Simulation summary

DFT (PBE) predicts that anti-Ruddlesden-Popper Sr4P2O has a cell volume V of 375.1 Å³ and a number of formula units Z of 2.
DFT (PBEsol) gives ZnAg2SiSe2S2 in #5 a cell volume V (16 atoms) of 347.4 Å³.
DFT (r2SCAN) gives FeTe in P63/mmc a cell volume V of 79.81 Å³ and a number of atoms in the cell of 4.
hybrid DFT (HSE06) gives YSb2O4Cl in #123 a cell volume V of 123.7 Å³ and a number of formula units Z of 1.